Calculated properties

PBEsol run on α-WSnO4 finished: unit cell volume = 326.4 Å³, number of atoms in the cell = 24
r²SCAN run on orthorhombic W3Ir2Ni (Amm2) finished: unit-cell volume (12 atoms) = 173.5 Å³
r²SCAN run on cubic PbTiO3 (Pm-3m) finished: unit-cell volume (5 atoms) = 60.95 Å³, volume per atom = 12.19 Å³
LDA run on cubic Ga3AlSb4 (P-43m) finished: unit-cell volume = 222.4 Å³, number of atoms in the cell = 8
r²SCANh run on monoclinic La24Ga7VO48 (Cm) finished: cell volume = 2522 Å³, number of atoms in the cell = 160
r²SCAN run on rhombohedral NaPt4Sb2 (R-3m) finished: conventional cell volume (hexagonal axes) = 419.6 Å³, number of atoms in the cell = 21
EAM (force field) run on Fe2Pd3Au (Cmmm) finished: unit cell volume = 169.2 Å³, number of atoms in the cell = 12
r²SCAN run on Sc5O6 (C2/m) finished: cell volume V (Z = 2) = 254.5 Å³
PBEsol run on hexagonal LaCdZn (P-6m2) finished: cell volume (3 atoms) = 70.62 Å³
HSE06 run on tetragonal FeCo4Ge3 (P4/mmm) finished: volume of the conventional unit cell (8 atoms) = 96.73 Å³, volume per atom = 12.09 Å³
LDA run on rock salt SrO finished: unit cell volume = 131.0 Å³, number of formula units Z = 4, volume per atom = 16.38 Å³
PBEsol run on monoclinic Rb2PdF2IBr (Pm) finished: unit cell volume = 197.7 Å³, number of formula units Z = 1
PBEsol run on InAlPSb (P3m1) finished: unit cell volume = 108.8 Å³, number of formula units Z = 1
HSE06 run on Nd2Mo3O12 (C2/c) finished: cell volume = 998.9 Å³, number of atoms in the cell = 68
PBEsol run on monoclinic Na2BiFeO4 (P2/m) finished: unit cell volume = 101.7 Å³, number of atoms in the cell = 8, volume per atom = 12.71 Å³
PBEsol run on beta-Ge3N4 (P63/m) finished: volume of the conventional unit cell = 173.0 Å³, number of formula units Z = 2